IrSn2 [Cmce]; r2SCAN; dNN(Ir–Sn) 2.74 angstrom
Ru3Ti4V [Pmmm]; r2SCAN; dNN(Ti–Ru) 2.63 angstrom; dNN(Ti–V) 2.67 angstrom
NiSnYb [Pnma]; r2SCAN; dNN(Ni–Sn) 2.60 angstrom; dNN(Yb–Ni) 2.96 angstrom
Be3Co [I4/mmm]; r2SCAN; nearest-neighbour spacing d(Be–Be) 2.18 angstrom; dNN(Co–Be) 2.18 angstrom
Tm(HCO2)3 [R3m]; r2SCAN; dNN(H–C) 1.09 angstrom; dNN(C–O) 1.25 angstrom; dNN(Tm–O) 2.31 angstrom
MnNa2O6Os [I4/m]; r2SCAN+U; dNN(Os–O) 1.85 angstrom; dNN(Mn–O) 1.91 angstrom; dNN(Na–O) 2.44 angstrom
Ga2Pt2SrZn [P-3m1]; r2SCAN; dNN(Pt–Ga) 2.50 angstrom; dNN(Pt–Zn) 2.80 angstrom; dNN(Sr–Ga) 3.35 angstrom
ScPd2ZnGa2 [P-3m1]; r2SCAN; dNN(Pd–Ga) 2.51 angstrom; dNN(Pd–Zn) 2.78 angstrom; dNN(Sc–Ga) 2.92 angstrom
PuAsOSe2 [Pccm]; r2SCAN; dNN(Pu–O) 2.34 angstrom; dNN(As–Se) 2.38 angstrom
AgSb2 [P-3m1]; r2SCAN+rVV10; dNN(Ag–Sb) 2.91 angstrom
Al5Y6Zn [Cmmm]; r2SCAN; dNN(Y–Zn) 3.09 angstrom; dNN(Y–Al) 3.10 angstrom
Ti3CO2 [Fddd]; r2SCAN; dNN(Ti–C) 2.06 angstrom; dNN(Ti–O) 2.15 angstrom